First-principles data

According to DFT (r2SCAN), NdZnON in P63mc, hexagonal (remark: 4f moments left out) has a total magnetic moment of 0.00 μB per formula unit. At the r2SCAN+rVV10 level, Pb3In4O12 (lead indium oxide) in P-1, triclinic shows a total magnetic moment of 0.00 μB per formula unit. At the r2SCAN+U+rVV10 level, TlTi2Br6 in C2/m shows a total magnetic moment of 3.00 μB per formula unit. At the DFT (PBE) level, CoPt2Ni intermetallic in Pmm2, orthorhombic (remark: another spin order may be lower) shows a total magnetic moment of 3.29 μB per formula unit. According to r2SCAN+rVV10, Cd2Os(CN)6 in P-31m, trigonal has a total magnetic moment of 0.00 μB per formula unit. At the DFT (r2SCAN) level, Mg4Se3 (magnesium selenide) in P-43m, cubic shows a total magnetic moment of 0.00 μB per formula unit. At the DFT (r2SCAN) level, LiSc4Al3 intermetallic in Im-3m, cubic shows a total magnetic moment of 0.00 μB per formula unit. At the r2SCAN+U level, ZnNi3O4 in I4/mmm shows a total magnetic moment of 0.00 μB per formula unit. At the r2SCAN+rVV10 level, Li7Mn2AgBi4 intermetallic in Cm, monoclinic shows a total magnetic moment of 0.00 μB per formula unit. According to hybrid DFT (HSE06), Li3Cu3Zn2Al6SeS13 in P1, triclinic has a total magnetic moment of 0.00 μB per formula unit. According to DFT (r2SCAN), SrGa2Sn3 in P42/mmc has a total magnetic moment of 0.00 μB per formula unit. At the LAK level, SrAgMnAs2 in I-4m2 (remark: another spin order may be lower) shows a total magnetic moment of 4.02 μB per formula unit.